Calculated properties

Compound, Space group, Functional, Result
La₂FeRhGe₄, "Pm, monoclinic", GGA-PBEsol, volume of the unit cell (8 atoms) 155.1 Å³
Sn₉Si, "R3m, rhombohedral", r²SCAN, volume of the unit cell (hexagonal axes) 1011 Å³; number of formula units Z 3; volume per atom 33.71 Å³
ScInS₂, "R-3m, rhombohedral", r²SCAN, volume of the unit cell (hexagonal axes) 272.6 Å³; number of atoms in the cell 12
Ba4SiF4, C2/m, PET-MAD-S 1.6 (machine-learned potential), volume of the unit cell 528.9 Å³; number of formula units Z 2
cubic BAs, F-43m, GFN1-xTB (tight binding), volume of the unit cell 104.5 Å³; number of formula units Z 4
V₄Ni₄B₂Si₅, "I4/mmm, tetragonal", GGA-PBE, volume of the unit cell (Z = 4) 688.8 Å³
GdZrH₄, "P4/mmm, tetragonal", r²SCAN, volume of the unit cell 63.36 Å³; number of atoms in the cell 6
Ca₂LaTaO₆, "R-3, rhombohedral", r²SCAN+rVV10, volume of the unit cell (hexagonal axes) 429.6 Å³; number of atoms in the cell 30; volume per atom 14.32 Å³
Ti₃Rh₆Sn₂Ge, "Immm, orthorhombic", r²SCAN+SOC, volume of the unit cell (24 atoms) 361.1 Å³
TaPO, "P2₁/c, monoclinic", GGA-PBE, volume of the unit cell (Z = 4) 174.3 Å³
cubic potassium hexachlorostannate(IV), "Fm-3m, cubic", GGA-PBEsol, volume of the unit cell (36 atoms) 975.7 Å³
Ta₂CrC₃, "Immm, orthorhombic", SevenNet-0 (machine-learned potential), volume of the unit cell 127.1 Å³; number of atoms in the cell 12